Bi2Sr3Na3P (P-62m) / r2SCAN + spin-orbit coupling / r2SCAN band gap with spin-orbit coupling: 0.87 eV